crystal; symmetry; system; method; remark; E_form (EF at midgap) [eV]
Ca5Ga2As6; Pbam; C_As defect, Wyckoff site 4g, x = 0.16, y = 0.82, z = 0, growth conditions minimizing the defect's E_form; r2SCAN with HSE06 band edges; further charges may be stable; 3.18
Mg4CdS5; I-4m2; Tb on Cd's site, in the growth that favours it most; r2SCAN with HSE06 band edges; further charges may be stable; 0.59